According to r2SCAN+rVV10 with HSE06 band edges, Cd (0001) on top of LaAlO3 (10−14) has an electron injection barrier of 1.04 eV.

According to r²SCAN, Ba3Sr2In4 (space group P-3m1) (remark: metallic, and in good metals electrons carry most of the heat) has a ratio of bulk to shear moduli (K/G) of 1.53, a speed of sound (longitudinal) of 2.77 km/s, a transverse speed of sound of 1.63 km/s, a Debye sound velocity v_D of 1.81 km/s, a Debye temperature θ_D of 160 K and a theoretical minimum κ_L of 0.30 W m⁻¹ K⁻¹.

At the r²SCAN level, Ag2Zn5Ga5 (space group C2/m) shows an interband imaginary permittivity ε″ at 3 eV of 10 and an interband imaginary permittivity ε″ at 5 eV of 2.2.

At the r²SCAN level, Hf6FeGe2 (space group P-62m) shows a net magnetization of 0.3 μ_B/atom.

According to HSE, AgRh5S8 (space group F-43m) has a calculated band gap of 0.0 eV.

At the r2SCAN's bands fitted to HSE06's (with spin-orbit coupling) level, ordered ScSe0.5S0.5 (space group R3m) shows a HSE06+SOC band gap of the bands used (negative for band overlap) of -0.33 eV.

According to r2SCAN+U, Ba2Ce2O5 (space group C2/m) has a hole effective mass along b of 20 m₀.

According to GGA-PBEsol, Ca-site Li in Ca2RuZn3 (space group R-3m) (1 in 8) has a substitutional energy of 0.2 eV.

At the r2SCAN+D3(BJ) level, a 2D sheet of NbS2H (two layers, turned 180°, S over S) shows an interlayer binding energy of the bilayer of 0.274 J/m².

According to r2SCAN+rVV10 with HSE06 band edges, a Sc-site vacancy in BaAgScSe3 (space group P21/m) (in the growth that favours it most) has a ΔE_f(q = +1) with the Fermi energy at the VBM of 2.09 eV, a ΔE_f(q = -2) with the Fermi energy at the VBM of 2.44 eV and a ΔE_f(q = -3) with the Fermi energy at the VBM of 3.26 eV.

According to r²SCAN, KLi6BiO6 (space group R-3m) has an electron Fröhlich parameter α_e of 2.24, a conduction-band polaron binding energy of 135 meV, an effective mass of the electron polaron of 0.85 m₀ and an average LO phonon energy of 59 meV.

According to r2SCAN+rVV10, AsP (space group R-3m) has a volume per atom of 20 Å3/atom.

According to r2SCAN+rVV10, Sr6IrCu (space group C2/m) has a ΔH_f of -0.1 eV atom⁻¹.

At the r²SCAN level, Ba4Sn2O (space group P21/m) shows a bare plasma frequency ω_pl of 0.54 eV, a v_F,rms of 1.98 ×10⁵ m/s, a product of resistivity and mean free path of 363 ×10⁻¹⁶ Ω m², a minimum plasma frequency of 0.42 eV, a maximum plasma frequency of 0.65 eV and a resistivity × MFP along the best axis of 263 ×10⁻¹⁶ Ω m².

According to r2SCAN+rVV10, K2Pa2UTe6 (space group C2/m) has a ΔH_f of -1.1 eV atom⁻¹.

According to r²SCAN, Y4ScS7 (space group Cm) has a mean Bader charge on yttrium atoms of 1.99 e, a mean Bader charge on scandium atoms of 1.81 e and a mean Bader charge on sulfur atoms of -1.40 e.

At the r2SCAN+rVV10 with HSE06 band edges level, a film of Tl (10-10) (P63/mmc) on Pb2ZrTiO6 (110) (I4mm) [perovskite (100)] (remark: this method failed a lab check: a barrier's change between two metals on one substrate) shows a hole injection barrier of 2.60 eV.

According to r²SCAN, Mg6Pt (space group Cmcm) has a mean Bader charge on platinum atoms of -5.49 e.

At the r2SCAN+rVV10 shifted to the HSE06 gap level, Na3La2PrTe6 (space group C2/m) shows a RI (λ = 589 nm, ⊥ ab plane) of 2.80, a refractive index along the b axis at 589 nm of 3.03 and a n (E ∥ a, λ = 589 nm) of 3.03.

At the r²SCAN level, Fe2Rh3Al (space group Cmmm) shows a calculated band gap of 0.0 eV.

At the r²SCAN level, Ba3Ni2Sn7 (space group Cmmm) shows an average Bader volume per Ba atom of 26.5 Å^3, an average Bader volume per Ni atom of 18.1 Å^3 and an average Bader volume per Sn atom of 30.8 Å^3.

According to r2SCAN with HSE06 band edges, interstitial H in c-Zr3N4 (space group I-43d) (in the growth that favours it most) has a ΔE_f(q = +1) with the Fermi energy at the VBM of 0.68 eV and a ΔE_f(q = 0) with the Fermi energy at the VBM of 2.24 eV.

At the r2SCAN + SOC level, SrCu2GeSe4 (space group Ama2) (remark: The undoped crystal's own electrons and holes change the coefficient by 10 μV/K or more up to 10¹⁹ per cm³ at 900 K, and the second set's often at heavier doping and lower temperature too. Those values hang on the gap, and on giving electrons and holes the same relaxation time. r2SCAN usually makes a gap too narrow. HSE06 gives these bands a gap of 1.70 eV) shows a thermopower S (undoped, T = 600 K) of -253 μV K⁻¹ and a thermopower S (undoped, T = 900 K) of -186 μV K⁻¹.

At the MACE-MPA-0 (machine-learned potential) level, Hf5IrGa2 (space group I4/mmm) shows an elastic stiffness c44 of 47.71 GPa, a Hill-averaged Poisson ratio of 0.386, a speed of sound (longitudinal, polycrystalline) of 3.652 km/s, a transverse wave speed c_T in a polycrystalline solid of 1.576 km/s and a Debye temperature from elastic constants of 198.3 K.